First-principles data

KAg2TaSe4 (space group No. 40) | r²SCAN+rVV10 | energy of formation -0.7 eV per atom
Nb3O7 (space group No. 139) | r2SCAN | energy of formation -2.9 eV per atom
NaZr7Si7Te7 (space group No. 69) | r2SCAN | energy of formation -0.9 eV per atom
chromium diphosphide (space group No. 12) | r2SCAN | energy of formation -0.3 eV per atom
In6N3PAs2 (space group P3m1) | PBEsol | energy of formation 0.1 eV per atom
Fr6SnBr8 (space group R-3) | r²SCAN+rVV10 | energy of formation -1.7 eV per atom
Ti2InSi (space group No. 123) | r2SCAN | energy of formation -0.4 eV per atom
Pb3Sn2Se4Te (space group No. 160) | r2SCAN | energy of formation -0.5 eV per atom
Sr2Rh4Sn3Bi (space group No. 115) | r2SCAN | energy of formation -0.6 eV per atom
CuTeF6 (space group No. 15) | r2SCAN | energy of formation -2.0 eV per atom
MoNiSi (space group No. 62) | r2SCAN | energy of formation -0.5 eV per atom
SrPd2AsH (space group No. 63) | r2SCAN | energy of formation -0.7 eV per atom